Calculated properties

At the DFT (r2SCAN) level, Cu7Si2 in P-3m1 shows a 3d orbital population per Cu atom (occupied states) of 9.8, a centroid of the occupied Cu 3d PDOS (E<sub>F</sub> = 0) of -3.68 eV, a 3p orbital population per Si atom (occupied states) of 3.5 and a centroid of the occupied Si 3p PDOS (E<sub>F</sub> = 0) of -4.64 eV.
According to DFT (r2SCAN), AgPdS<sub>2</sub>O<sub>8</sub> in P-1, No. 2 has a 2p orbital population per O atom (occupied states) of 4.8 and a barycentre of the filled part of the O 2p band referenced to the valence band edge E<sub>v</sub> of -3.97 eV.
At the DFT (r2SCAN) level, ThAg2P2 in P-3m1 shows a 6d orbital population per Th atom (occupied states) of 2.6, a 5f orbital population per Th atom (occupied states) of 0.6, a barycentre of the filled part of the Th 5f band referenced to the valence band edge E<sub>v</sub> of -1.52 eV, a 4d orbital population per Ag atom (occupied states) of 9.8, a barycentre of the filled part of the Ag 4d band referenced to the valence band edge E<sub>v</sub> of -4.55 eV and a 3p orbital population per P atom (occupied states) of 4.0.
According to DFT (r2SCAN), Al<sub>2</sub>InY<sub>2</sub> in P4/mbm, No. 127 has a 3p orbital population per Al atom (occupied states) of 2.3 and a centroid of the occupied Al 3p PDOS (E<sub>F</sub> = 0) of -2.35 eV.
According to DFT (r2SCAN), RhRuMoW in Pmmm, No. 47 has a 4d orbital population per Rh atom (occupied states) of 8.1 and a centroid of the occupied Rh 4d PDOS (E<sub>F</sub> = 0) of -3.17 eV.
At the DFT (r2SCAN) level, Nb6FeAl in Pm-3 shows a 4d orbital population per Nb atom (occupied states) of 4.3, a centroid of the occupied Nb 4d PDOS (E<sub>F</sub> = 0) of -1.99 eV, a 3d orbital population per Fe atom (occupied states) of 6.6, a centroid of the occupied Fe 3d PDOS (E<sub>F</sub> = 0) of -2.45 eV, a 3p orbital population per Al atom (occupied states) of 2.2 and a centroid of the occupied Al 3p PDOS (E<sub>F</sub> = 0) of -2.63 eV.
At the DFT (r2SCAN) level, RuGdO<sub>4</sub> in C2/c, No. 15 shows a 2p orbital population per O atom (occupied states) of 4.8 and a barycentre of the filled part of the O 2p band referenced to the valence band edge E<sub>v</sub> of -3.30 eV.
According to r2SCAN+rVV10, C<sub>28</sub>H<sub>40</sub>NiO<sub>2</sub>P<sub>2</sub> in P-1, No. 2 has a 3d orbital population per Ni atom (occupied states) of 8.7, a barycentre of the filled part of the Ni 3d band referenced to the valence band edge E<sub>v</sub> of -1.06 eV, a 1s orbital population per H atom (occupied states) of 0.7, a barycentre of the filled part of the H 1s band referenced to the valence band edge E<sub>v</sub> of -5.96 eV, a 2p orbital population per C atom (occupied states) of 3.0 and a barycentre of the filled part of the C 2p band referenced to the valence band edge E<sub>v</sub> of -5.50 eV.
At the DFT (r2SCAN) level, AgPt<sub>9</sub>V<sub>2</sub> in P4/mmm, No. 123 shows a 3d orbital population per V atom (occupied states) of 3.7, a centroid of the occupied V 3d PDOS (E<sub>F</sub> = 0) of -2.36 eV, a 5d orbital population per Pt atom (occupied states) of 8.9, a centroid of the occupied Pt 5d PDOS (E<sub>F</sub> = 0) of -3.64 eV, a 4d orbital population per Ag atom (occupied states) of 9.8 and a centroid of the occupied Ag 4d PDOS (E<sub>F</sub> = 0) of -4.42 eV.
At the DFT (r2SCAN) level, Sn<sub>2</sub>Au<sub>8</sub>Ge in C2/m, No. 12 shows a 5d orbital population per Au atom (occupied states) of 9.7, a centroid of the occupied Au 5d PDOS (E<sub>F</sub> = 0) of -4.52 eV, a 5s orbital population per Sn atom (occupied states) of 1.7, a centroid of the occupied Sn 5s PDOS (E<sub>F</sub> = 0) of -7.25 eV, a 5p orbital population per Sn atom (occupied states) of 2.6 and a centroid of the occupied Sn 5p PDOS (E<sub>F</sub> = 0) of -3.78 eV.
According to r2SCAN+rVV10, YLaTe<sub>2</sub> in R3m, No. 160 has a 5p orbital population per Te atom (occupied states) of 4.4 and a centroid of the occupied Te 5p PDOS (E<sub>F</sub> = 0) of -4.10 eV.
At the r2SCAN+rVV10 level, Ta<sub>2</sub>Sb<sub>2</sub>S<sub>7</sub> in Imm2, No. 44 shows a 5d orbital population per Ta atom (occupied states) of 3.8, a 5s orbital population per Sb atom (occupied states) of 1.8, a barycentre of the filled part of the Sb 5s band referenced to the valence band edge E<sub>v</sub> of -9.29 eV, a 5p orbital population per Sb atom (occupied states) of 2.5, a 3p orbital population per S atom (occupied states) of 4.5 and a barycentre of the filled part of the S 3p band referenced to the valence band edge E<sub>v</sub> of -3.89 eV.
At the r2SCAN+rVV10 level, Al<sub>2</sub>BaBr<sub>8</sub> in P2/c, No. 13 shows a 5p orbital population per Ba atom (occupied states) of 6.0, a barycentre of the filled part of the Ba 5p band referenced to the valence band edge E<sub>v</sub> of -11.35 eV, a 3p orbital population per Al atom (occupied states) of 1.6, a 4p orbital population per Br atom (occupied states) of 5.5 and a barycentre of the filled part of the Br 4p band referenced to the valence band edge E<sub>v</sub> of -1.35 eV.
At the DFT (r2SCAN) level, costibite CoSbS in Pmn21 shows a 3p orbital population per S atom (occupied states) of 4.6 and a centroid of the occupied S 3p PDOS (E<sub>F</sub> = 0) of -4.69 eV.
According to DFT (r2SCAN), Co<sub>11</sub>Dy<sub>3</sub>B<sub>4</sub> in P6/mmm, No. 191 has a 5d orbital population per Dy atom (occupied states) of 2.3, a centroid of the occupied Dy 5d PDOS (E<sub>F</sub> = 0) of -2.89 eV, a 3d orbital population per Co atom (occupied states) of 7.8, a centroid of the occupied Co 3d PDOS (E<sub>F</sub> = 0) of -2.47 eV, a 2p orbital population per B atom (occupied states) of 2.7 and a centroid of the occupied B 2p PDOS (E<sub>F</sub> = 0) of -4.07 eV.
At the DFT (r2SCAN) level, Pd8Au3 in C2/m shows a 4d orbital population per Pd atom (occupied states) of 9.3, a centroid of the occupied Pd 4d PDOS (E<sub>F</sub> = 0) of -2.23 eV, a 5d orbital population per Au atom (occupied states) of 9.7 and a centroid of the occupied Au 5d PDOS (E<sub>F</sub> = 0) of -3.94 eV.
At the DFT (r2SCAN) level, AlNiCaSi<sub>2</sub> in I-4m2, No. 119 shows a 3d orbital population per Ni atom (occupied states) of 9.0, a centroid of the occupied Ni 3d PDOS (E<sub>F</sub> = 0) of -2.13 eV, a 3p orbital population per Al atom (occupied states) of 2.3, a centroid of the occupied Al 3p PDOS (E<sub>F</sub> = 0) of -4.85 eV, a 3p orbital population per Si atom (occupied states) of 3.4 and a centroid of the occupied Si 3p PDOS (E<sub>F</sub> = 0) of -3.69 eV.
At the r2SCAN+rVV10 level, Ba4BiSe2 in I41/amd shows a 4p orbital population per Se atom (occupied states) of 5.4 and a centroid of the occupied Se 4p PDOS (E<sub>F</sub> = 0) of -3.65 eV.
At the DFT (r2SCAN) level, ZnAu<sub>5</sub>Mg in P4/mmm, No. 123 shows a 5d orbital population per Au atom (occupied states) of 9.8, a centroid of the occupied Au 5d PDOS (E<sub>F</sub> = 0) of -4.76 eV, a 3d orbital population per Zn atom (occupied states) of 10 and a centroid of the occupied Zn 3d PDOS (E<sub>F</sub> = 0) of -7.76 eV.
According to DFT (r2SCAN), Sn<sub>3</sub>Pd<sub>2</sub>RhScLa<sub>2</sub> in Amm2, No. 38 has a 5p orbital population per Sn atom (occupied states) of 2.8 and a centroid of the occupied Sn 5p PDOS (E<sub>F</sub> = 0) of -2.57 eV.
According to r2SCAN+U, RuFeLaSrO<sub>6</sub> in Pc, No. 7 has a 5d orbital population per La atom (occupied states) of 1.2, a barycentre of the filled part of the La 5d band referenced to the valence band edge E<sub>v</sub> of -4.45 eV, a 4f orbital population per La atom (occupied states) of 0.2, a barycentre of the filled part of the La 4f band referenced to the valence band edge E<sub>v</sub> of -3.43 eV, a 3d orbital population per Fe atom (occupied states) of 5.7 and a barycentre of the filled part of the Fe 3d band referenced to the valence band edge E<sub>v</sub> of -6.83 eV.
At the r2SCAN+rVV10 level, Na2TlRhCl6 in R3 shows a 6s orbital population per Tl atom (occupied states) of 1.9, a barycentre of the filled part of the Tl 6s band referenced to the valence band edge E<sub>v</sub> of -3.50 eV, a 6p orbital population per Tl atom (occupied states) of 0.8, a 4d orbital population per Rh atom (occupied states) of 7.6, a barycentre of the filled part of the Rh 4d band referenced to the valence band edge E<sub>v</sub> of -2.09 eV and a 3p orbital population per Cl atom (occupied states) of 5.5.
At the DFT (r2SCAN) level, calcium selenate (CaSeO<sub>4</sub>) in I4<sub>1</sub>/a, No. 88 shows a 4p orbital population per Se atom (occupied states) of 1.4, a barycentre of the filled part of the Se 4p band referenced to the valence band edge E<sub>v</sub> of -5.38 eV, a 2p orbital population per O atom (occupied states) of 5.0 and a barycentre of the filled part of the O 2p band referenced to the valence band edge E<sub>v</sub> of -2.16 eV.
At the DFT (r2SCAN) level, Ba2AuSi3 in Fddd shows a 5p orbital population per Ba atom (occupied states) of 6.0, a centroid of the occupied Ba 5p PDOS (E<sub>F</sub> = 0) of -13.61 eV, a 5d orbital population per Au atom (occupied states) of 9.7, a centroid of the occupied Au 5d PDOS (E<sub>F</sub> = 0) of -5.02 eV, a 3p orbital population per Si atom (occupied states) of 3.4 and a centroid of the occupied Si 3p PDOS (E<sub>F</sub> = 0) of -2.76 eV.
At the r2SCAN+rVV10 level, Rb2GeCl4F2 in C2/m shows a 3p orbital population per Cl atom (occupied states) of 5.5, a barycentre of the filled part of the Cl 3p band referenced to the valence band edge E<sub>v</sub> of -1.43 eV, a 2p orbital population per F atom (occupied states) of 5.6 and a barycentre of the filled part of the F 2p band referenced to the valence band edge E<sub>v</sub> of -3.30 eV.
According to DFT (r2SCAN), In<sub>7</sub>Pt<sub>2</sub>La in I4/mmm, No. 139 has a 5s orbital population per In atom (occupied states) of 1.1, a centroid of the occupied In 5s PDOS (E<sub>F</sub> = 0) of -5.60 eV, a 5p orbital population per In atom (occupied states) of 1.9 and a centroid of the occupied In 5p PDOS (E<sub>F</sub> = 0) of -3.16 eV.
At the DFT (r2SCAN) level, Ni<sub>2</sub>TlSe<sub>2</sub> in I4/mmm, No. 139 shows a 6s orbital population per Tl atom (occupied states) of 1.8, a centroid of the occupied Tl 6s PDOS (E<sub>F</sub> = 0) of -5.61 eV, a 6p orbital population per Tl atom (occupied states) of 1.0, a 3d orbital population per Ni atom (occupied states) of 8.8, a centroid of the occupied Ni 3d PDOS (E<sub>F</sub> = 0) of -2.17 eV and a 4p orbital population per Se atom (occupied states) of 4.6.
At the r2SCAN+rVV10 level, C6H8MnO4S2 in P21212 shows a 2p orbital population per O atom (occupied states) of 4.7, a barycentre of the filled part of the O 2p band referenced to the valence band edge E<sub>v</sub> of -4.87 eV, a 3p orbital population per S atom (occupied states) of 3.9 and a barycentre of the filled part of the S 3p band referenced to the valence band edge E<sub>v</sub> of -3.87 eV.
At the DFT (r2SCAN) level, Sn<sub>2</sub>Rh<sub>2</sub>Hf in Pmmn, No. 59 shows a 5d orbital population per Hf atom (occupied states) of 2.8, a centroid of the occupied Hf 5d PDOS (E<sub>F</sub> = 0) of -3.01 eV, a 4d orbital population per Rh atom (occupied states) of 8.4, a centroid of the occupied Rh 4d PDOS (E<sub>F</sub> = 0) of -3.04 eV, a 5s orbital population per Sn atom (occupied states) of 1.3 and a centroid of the occupied Sn 5s PDOS (E<sub>F</sub> = 0) of -8.08 eV.
At the DFT (r2SCAN) level, SrZr3N4 in R-3m shows a 4d orbital population per Zr atom (occupied states) of 2.3, a centroid of the occupied Zr 4d PDOS (E<sub>F</sub> = 0) of -4.27 eV, a 2p orbital population per N atom (occupied states) of 4.3 and a centroid of the occupied N 2p PDOS (E<sub>F</sub> = 0) of -4.41 eV.
At the DFT (r2SCAN) level, Ba2InAlO5 in Imma shows a 5p orbital population per Ba atom (occupied states) of 5.9, a barycentre of the filled part of the Ba 5p band referenced to the valence band edge E<sub>v</sub> of -11.08 eV, a 5s orbital population per In atom (occupied states) of 0.6, a barycentre of the filled part of the In 5s band referenced to the valence band edge E<sub>v</sub> of -5.35 eV, a 5p orbital population per In atom (occupied states) of 0.8 and a barycentre of the filled part of the In 5p band referenced to the valence band edge E<sub>v</sub> of -3.34 eV.
According to r2SCAN+rVV10, C<sub>18</sub>H<sub>14</sub>ClNO<sub>4</sub> in P-1, No. 2 has a 2p orbital population per C atom (occupied states) of 2.7, a barycentre of the filled part of the C 2p band referenced to the valence band edge E<sub>v</sub> of -4.98 eV, a 1s orbital population per H atom (occupied states) of 0.7, a barycentre of the filled part of the H 1s band referenced to the valence band edge E<sub>v</sub> of -5.66 eV, a 2p orbital population per O atom (occupied states) of 4.5 and a barycentre of the filled part of the O 2p band referenced to the valence band edge E<sub>v</sub> of -4.19 eV.